First-principles data

Cu$_{3}$Mg [Pm$\bar{3}$m]; DFT-r2SCAN; Cu 3d contribution to N(E$_{F}$) in states per eV per Cu atom 0.091
Y2Ta3Si4 [P21/c]; DFT-r2SCAN; Y 4d contribution to N(E$_{F}$) in states per eV per Y atom 0.48; Ta 5d contribution to N(E$_{F}$) in states per eV per Ta atom 0.69; Si 3p contribution to N(E$_{F}$) in states per eV per Si atom 0.11
Fe$_{2}$MoPt [I$\bar{4}$m2]; DFT-r2SCAN; Mo 4d contribution to N(E$_{F}$) in states per eV per Mo atom 0.90; Fe 3d contribution to N(E$_{F}$) in states per eV per Fe atom 0.65; Pt 5d contribution to N(E$_{F}$) in states per eV per Pt atom 0.19
AuSn$_{4}$Zn$_{2}$ [R$\bar{3}$m]; DFT-r2SCAN; Au 5d contribution to N(E$_{F}$) in states per eV per Au atom 0.067; Zn 3d contribution to N(E$_{F}$) in states per eV per Zn atom 0.009; Sn 5s contribution to N(E$_{F}$) in states per eV per Sn atom 0.059; Sn 5p contribution to N(E$_{F}$) in states per eV per Sn atom 0.33
AgGe$_{4}$La$_{2}$Ni$_{3}$ [P$\bar{4}$m2]; DFT-r2SCAN; La 5d contribution to N(E$_{F}$) in states per eV per La atom 0.57; La 4f contribution to N(E$_{F}$) in states per eV per La atom 0.087; Ni 3d contribution to N(E$_{F}$) in states per eV per Ni atom 0.62; Ag 4d contribution to N(E$_{F}$) in states per eV per Ag atom 0.094; Ge 4s contribution to N(E$_{F}$) in states per eV per Ge atom 0.044; Ge 4p contribution to N(E$_{F}$) in states per eV per Ge atom 0.35
Hf$_{4}$InMgN$_{2}$ [P$\bar{6}$m2]; DFT-r2SCAN; Hf 5d contribution to N(E$_{F}$) in states per eV per Hf atom 0.67; In 5s contribution to N(E$_{F}$) in states per eV per In atom 0.023; In 5p contribution to N(E$_{F}$) in states per eV per In atom 0.16; N 2p contribution to N(E$_{F}$) in states per eV per N atom 0.064
YMnAl [Imma]; DFT-r2SCAN; Y 4d contribution to N(E$_{F}$) in states per eV per Y atom 0.90; Mn 3d contribution to N(E$_{F}$) in states per eV per Mn atom 0.62; Al 3p contribution to N(E$_{F}$) in states per eV per Al atom 0.39
AuBiC$_{2}$Sc$_{4}$ [P$\bar{6}$m2]; DFT-r2SCAN; Sc 3d contribution to N(E$_{F}$) in states per eV per Sc atom 0.52; Au 5d contribution to N(E$_{F}$) in states per eV per Au atom 0.053; C 2p contribution to N(E$_{F}$) in states per eV per C atom 0.057; Bi 6s contribution to N(E$_{F}$) in states per eV per Bi atom 0.014; Bi 6p contribution to N(E$_{F}$) in states per eV per Bi atom 0.31
Mn2ZnN [R3m]; DFT-r2SCAN; Mn 3d contribution to N(E$_{F}$) in states per eV per Mn atom 0.38; Zn 3d contribution to N(E$_{F}$) in states per eV per Zn atom 0.008; N 2p contribution to N(E$_{F}$) in states per eV per N atom 0.10
BaGaIn$_{11}$ [C2/m]; DFT-r2SCAN; Ba 5d contribution to N(E$_{F}$) in states per eV per Ba atom 0.45; In 5s contribution to N(E$_{F}$) in states per eV per In atom 0.12; In 5p contribution to N(E$_{F}$) in states per eV per In atom 0.31; Ga 4s contribution to N(E$_{F}$) in states per eV per Ga atom 0.13; Ga 4p contribution to N(E$_{F}$) in states per eV per Ga atom 0.30
Hf$_{2}$MoNi [P4/mmm]; DFT-r2SCAN; Hf 5d contribution to N(E$_{F}$) in states per eV per Hf atom 0.59; Mo 4d contribution to N(E$_{F}$) in states per eV per Mo atom 1.11; Ni 3d contribution to N(E$_{F}$) in states per eV per Ni atom 0.41
AlIn$_{4}$Mg$_{3}$Sr$_{2}$ [P$\bar{4}$m2]; DFT-r2SCAN; Sr 4d contribution to N(E$_{F}$) in states per eV per Sr atom 0.38; In 5s contribution to N(E$_{F}$) in states per eV per In atom 0.034; In 5p contribution to N(E$_{F}$) in states per eV per In atom 0.53; Al 3p contribution to N(E$_{F}$) in states per eV per Al atom 0.13